{"compound": "Y2Rh2Si", "space_group": "C2/c", "method": "DFT (r2SCAN)", "states at the Fermi level per eV per atom of its element (Y 4d)": 0.77, "states at the Fermi level per eV per atom of its element (Rh 4d)": 0.38, "states at the Fermi level per eV per atom of its element (Si 3p)": 0.47}
{"compound": "tetragonal DyRhIn₅", "space_group": "P4/mmm", "method": "DFT (r2SCAN)", "states at the Fermi level per eV per atom of its element (Dy 5d)": 0.39, "states at the Fermi level per eV per atom of its element (Rh 4d)": 0.33, "states at the Fermi level per eV per atom of its element (In 5s)": 0.043, "states at the Fermi level per eV per atom of its element (In 5p)": 0.20}
{"compound": "La2Ce2H9", "space_group": "I4/mmm", "method": "DFT (r2SCAN)", "states at the Fermi level per eV per atom of its element (La 5d)": 0.53, "states at the Fermi level per eV per atom of its element (La 4f)": 0.055, "states at the Fermi level per eV per atom of its element (Ce 5d)": 0.52, "states at the Fermi level per eV per atom of its element (Ce 4f)": 0.21, "states at the Fermi level per eV per atom of its element (H 1s)": 0.005}
{"compound": "tetragonal ordered Ba₀.₅Ca₂.₅Mg₂", "space_group": "P4/mmm", "method": "DFT (r2SCAN)", "states at the Fermi level per eV per atom of its element (Ba 5d)": 1.36, "states at the Fermi level per eV per atom of its element (Ca 3d)": 0.81}